Calculated properties

formula & symmetry & functional & remark & magnetic moment [μB/formula unit] \\
\hline
CoRu3Ag6Cu6 & Pm & HSE & another spin order may be lower & 6.31 \\
Rb2VO3 & Cmcm & HSE & the magnetic order is undecided & 1.00 \\
Cu$_2$MoBr$_6$ & R$\bar{3}$, no. 148 & HSE & - & 2.00 \\
Sr$_2$Bi$_2$O$_2$Se$_3$ & C2/m, no. 12 & GGA-PBE & - & 0.00 \\